- C2I9La5 [P-1, #2]: r2SCAN+rVV10 conventional cell volume 1139 Å³, number of atoms in the cell 32, volume per atom 35.59 Å³
- Ru [Im-3m, #229]: revPBE unit cell volume (2 atoms) 28.75 Å³, volume per atom 14.38 Å³
- As2Ba6O [P2_1/c, #14]: r2SCAN+rVV10 unit cell volume (Z = 2) 659.3 Å³
- Ag3Ca6N [P2_1/c, #14]: DFT (r2SCAN) conventional cell volume 538.8 Å³, number of formula units Z 2